Computed values

## ScCd3Cs2F12 (R-3m)
HSE06 results
theoretical single-spin-channel band gap: 6.67 eV

## BaSrIrO4 (I4mm)
HSE06 results
theoretical single-spin-channel band gap: 1.37 eV

## Fr3Mn2I8 (R-3m)
HSE06 results
theoretical single-spin-channel band gap: 4.53 eV

## Ni4MgCu3O12 (Im-3)
HSE06 results
theoretical single-spin-channel band gap: 2.53 eV

## TiCoNiAl (F-43m)
HSE06 results
theoretical single-spin-channel band gap: 1.73 eV

## orthorhombic NiEuO3 perovskite
HSE06 results
theoretical single-spin-channel band gap: 4.07 eV

## KBr2Cl4 (I-42d)
HSE06 results
theoretical single-spin-channel band gap: 3.92 eV

## calcium iridate (R-3c)
HSE06 results
theoretical single-spin-channel band gap: 2.86 eV